Formula; Space group; Method; Result
TaAs; I41md; SOGGA; "unit-cell volume 135.4 Å³; number of formula units Z 4"
Ag4Zn2SiGeSe4Te4; C2; PBEsol; unit cell volume (32 atoms) 848.2 Å³
carbon ditelluride; Pa3̄; HSE06+D3(BJ); volume of the conventional unit cell (12 atoms) 392.8 Å³
CsNaOs₄O₁₂; I4̄m2; r2SCAN; "unit cell volume 515.1 Å³; number of formula units Z 2"